DFT results

Compound, Symmetry, Case, Theory, Unpaired-spin count for q = +1, Unpaired-spin count for q = 0, Unpaired-spin count for q = -1, Unpaired-spin count for q = -2
Sr(NO₃)₂, #205, Sr vacancy defect (VSr), r2SCAN with HSE06 band edges, 1, 0.00, 1, 0.00